Crystal & Space group & Method & Result \\
\hline
YCuSn & P6$_{3}$mc & DFT (r2SCAN) & density 6.98 g/cm³; cohesive energy 4.43 eV/atom; states at Fermi level 0.12 per eV per atom \\
SbSe$_{2}$ & P$\bar{3}$m1 & DFT-PBEsol & density 6.20 g/cm³; states at Fermi level 0.62 per eV per atom \\